Calculated properties

Within HSE06+SOC, electrons in orthorhombic PbZrO$_3$ [Pnma, orthorhombic] is found to have a 600 K Seebeck coefficient when doped to 1e+18 carriers per cubic centimeter of -496 μV/K, a 600 K Seebeck coefficient when doped to 1e+19 carriers per cubic centimeter of -302 μV/K, a 600 K Seebeck coefficient when doped to 1e+20 carriers per cubic centimeter of -148 μV/K and a 600 K Seebeck coefficient when doped to 1e+21 carriers per cubic centimeter of -70 μV/K.

Within r2SCAN, tetragonal W$_4$Ir$_5$Zn [P4/mmm, tetragonal] is found to have a calculated E$_{gap}$ of 0.00 eV.

orthorhombic CuZrTiO$_5$ [P2$_1$2$_1$2$_1$, orthorhombic] was studied in r2SCAN+U, where its energy above hull (E$_{hull}$) equals 24 meV atom⁻¹ and its calculated density equals 5.29 g/cc.

amorphous Ga0.6Zr0.4O1.46N0.16 on monolayer WSe2 was studied in r2SCAN with hybrid band edges (remark: a learned potential made the glass; this method failed its lab check), where its electron injection barrier equals 0.635 eV and its hole injection barrier equals 2.481 eV.

Within r2SCAN, trigonal ZrNb$_3$V$_8$ [P3m1, trigonal] is found to have a bulk elastic modulus of 182 GPa.

Within r2SCAN with HSE06 band edges, the point defect Co$_{\mathrm{Zn}}$ in LiNbO3-type ZnTiO$_3$ (remark: further charges may be stable) is found to have an ε(0/-) − E$_v$ of 3.51 eV and an E$_c$ − ε(0/-) of 1.06 eV.

Within r2SCAN, Sc2ZrAs3 [I4/mmm] is found to have a heat of formation of -1.52 eV/atom.

hexagonal Ti$_3$Fe$_2$Ga$_3$ [P$\bar{6}$2m, hexagonal] was studied in r2SCAN, where its bulk elastic modulus equals 117 GPa.

trigonal YAcWO$_6$ [P312, trigonal] was studied in HSE06, where its calculated min. direct gap equals 4.69 eV, its calculated fundamental gap including spin–orbit effects equals 4.60 eV and its calculated smallest direct gap including spin–orbit coupling (SOC) equals 4.60 eV.

hexagonal Ti$_4$InC$_2$Sb [P$\bar{6}$m2, hexagonal] was studied in r2SCAN, where its ε$_2$ at 0.5 eV excluding the intraband (Drude) term equals 71, its ε$_2$ at 0.75 eV excluding the intraband (Drude) term equals 43, its ε$_2$ at 1 eV excluding the intraband (Drude) term equals 33, its ε$_2$ at 1.25 eV excluding the intraband (Drude) term equals 26, its ε$_2$ at 1.5 eV excluding the intraband (Drude) term equals 25 and its ε$_2$ at 2 eV excluding the intraband (Drude) term equals 17.

Within SOGGA, Te substituting for Cu (site 2 of 2) in Cu3AsS4 [Pmn21] (1 in 12) is found to have a density of states within about 0.4 eV of the Fermi energy of 0.308 states/eV per atom.

tetragonal CaCo$_2$SiSb [I4mm, tetragonal] was studied in PBEsol, where its elastic stiffness c33 equals 138.6 GPa, its elastic stiffness c44 equals 69.19 GPa, its Poisson's ratio (Hill) equals 0.258, its polycrystalline longitudinal elastic wave velocity v$_l$ equals 5.407 km s⁻¹, its transverse sound velocity v$_t$ of the polycrystalline aggregate equals 3.089 km s⁻¹ and its θ$_D$ from elastic constants equals 400.0 K.

Within PBEsol, cubic PdGa [P2$_1$3, cubic] (cell parameters taken from PdAl) is found to have a density of states within about 0.2 eV of the Fermi energy of 0.263 states/eV per atom.

tetragonal NbRhIrGa [I$\bar{4}$m2, tetragonal] was studied in r2SCAN, where its V$_{zz}$(Nb) equals -2.46 ×10²¹ V/m², its asymmetry parameter of the electric field gradient at Nb equals 0.00, its magnitude of C$_Q$(Nb) equals 19.0 MHz, its maximum niobium nuclear quadrupole resonance (NQR) frequency equals 3.17 MHz and its asymmetry parameter of the electric field gradient at Rh equals 0.00.

The point defect V$_{\mathrm{Mg}}$ in tetragonal AgMg$_2$InSe$_4$ [I$\bar{4}$2m, tetragonal] was studied in HSE06 (remark: further charges may be stable), where its ε(-/2-) − E$_v$ equals 1.02 eV and its E$_c$ − ε(-/2-) equals 1.19 eV.

orthorhombic Pb$_2$Sb$_2$O$_7$ [Ima2, orthorhombic] was studied in GW (G₀W₀@r2SCAN), where its calculated min. direct gap equals 3.78 eV, its Z(VBM) equals 0.77, its quasi-particle pole strength at the conduction band bottom equals 0.81, its calculated fundamental gap including spin–orbit effects equals 3.62 eV and its calculated smallest direct gap including spin–orbit coupling (SOC) equals 3.78 eV.

Within HSE06, monoclinic Ba$_4$FeCoO$_6$ [C2/m, monoclinic] (remark: doubtful) is found to have an effective mass of electrons of 0.45 m₀.

Within r2SCAN+U, the (11$\bar{1}$) surface of monoclinic SrVO$_3$ [P2$_1$/m, monoclinic] (O termination above 2 O) is found to have a Δz of surface O (positive away from the slab center) of -0.19 Å.

Within r2SCAN, Pt2Mo-type VNi$_2$ (at a temperature of 300 K) (remark: metallic, and in good metals electrons carry most of the heat; the lattice part leaves out scattering by electrons, so may be too high) is found to have an electronic thermal conductivity LσT at 300 K (Wiedemann–Franz) of 51 W m-1 K-1, a lattice thermal conductivity of 31 W m-1 K-1, an isotopically pure lattice thermal conductivity of 34 W m-1 K-1, a phonon thermal conductivity for a grain size of 100 nm of 24 W m-1 K-1, a lattice heat diffusivity of 9.0 mm²/s, a ρc_v of 3.41 MJ/(m³ K) and an anharmonic phonon linewidth as a percentage of phonon frequency (weighted by heat capacity) of 0.49.

Within r2SCAN+U, monoclinic CaCo$_2$Si$_4$O$_{12}$ [C2, monoclinic] is found to have an average volume per atom of 11.2 A^3/atom.

Within r2SCAN+SOC, monoclinic CoCrS$_3$ [P2$_1$/m, monoclinic] is found to have a magneto-crystalline anisotropy energy density K$_{MCA}$ of 0.020 MJ/m³, a magnetic anisotropy energy (MAE) of 0.010 meV per magnetic atom and a spin-only magnetisation of 0.43 T.

trigonal ZrSe$_2$ [P$\bar{3}$m1, trigonal] (temperature: 600, bands: hse06, carriers: electrons, doping: 19) was studied in AMSET without the carriers' screening of phonons (r2SCAN's bands fitted to HSE06's, with spin-orbit coupling), where its electron mobility at 600 K (AMSET) equals 17 cm² V⁻¹ s⁻¹, its AMSET electron mobility along the second-best axis at 600 K equals 22 cm² V⁻¹ s⁻¹, its fraction of electron scattering due to polar phonons in the pure crystal at 600 K equals 96 %, its 1/τ$_{POP}$ (electrons, pure crystal, 600 K) equals 197.8 per ps, its μ$_n$ from AMSET at 600 K and 10¹⁹ electrons/cm³ equals 16 cm² V⁻¹ s⁻¹ and its electrical conductivity at an electron concentration of 10¹⁹ cm⁻³ and 600 K (AMSET) equals 26 S/cm.

Within rVV10, Ge3Ga3Sb3SeS2 [P31m] (-2% uniaxial strain along [11-20]) is found to have a lowest Γ-point phonon frequency excluding acoustic modes (imaginary reported as negative) of 50.75 cm⁻¹.

Within r2SCAN+rVV10, hexagonal Ho(10$\bar{1}$1) deposited on hexagonal Si$_3$N$_4$(10$\bar{1}$0) (remark: this method failed a lab check: work of separation) is found to have a separation work of 3.55 J/m^2.

orthorhombic Y$_4$O$_4$S$_3$ [Amm2, orthorhombic] was studied in r2SCAN, where its elastic tensor component C$_{44}$ equals 49.2 GPa, its elastic tensor component C$_{55}$ equals 22.4 GPa and its elastic tensor component C$_{66}$ equals 66.9 GPa.

tetragonal NbPtAuZn [P4mm, tetragonal] was studied in r2SCAN, where its unscreened plasma energy of the conduction electrons equals 5.64 eV, its smallest eigenvalue of the unscreened plasma frequency tensor equals 4.42 eV, its lowest plasmon energy equals 12.25 eV, its LSPR quality factor −ε′/ε″ (λ = 633 nm) equals 0.38, its solar-weighted absorptance of an optically thick sample equals 36 % and its visible light transmittance of a 10 nm film equals 28 %.

monoclinic Ba$_2$CuCr$_2$F$_{14}$ [C2/c, monoclinic] was studied in r2SCAN+U, where its effective mass of electrons equals 31.00 m₀.

Bi3InTe4 [Pm] was studied in HSE06, where its calculated fundamental gap including spin–orbit effects equals 0.00 eV.

rhombohedral ordered In$_{1.5}$Ga$_{0.5}$O$_3$ [R$\bar{3}$, rhombohedral] was studied in DD-RSH-CAM with spin-orbit coupling, where its offset of the lowest direct gap above the band gap calculated with DD-RSH-CAM equals 0.09 eV.

Within r2SCAN, tetragonal LaAgOTe [P4/nmm, tetragonal] (at a temperature of 300 K) is found to have a phonon frequency below which 50% of the heat is carried of 89 cm⁻¹ and a phonon frequency below which 90% of the heat is carried of 342 cm⁻¹.

orthorhombic CaSc$_5$Pd$_6$ [Cmmm, orthorhombic] was studied in r2SCAN, where its plasma energy ħω_p equals 5.55 eV, its v$_F$,rms equals 6.17 ×10⁵ m/s, its product of electrical resistivity ρ and carrier mean free path λ equals 10.3 ×10⁻¹⁶ Ω m², its minimum plasma energy ħω_p equals 5.20 eV, its maximum plasma frequency equals 5.86 eV and its ρ × λ (best axis) equals 9.20 ×10⁻¹⁶ Ω m².

tetragonal CaY$_2$Pd$_9$ [P4/mmm, tetragonal] was studied in r2SCAN, where its V$_{zz}$(Ca) equals 0.03 ×10²¹ V/m², its V$_{zz}$(Y) equals -0.11 ×10²¹ V/m² and its asymmetry parameter of the electric field gradient at Y equals 0.00.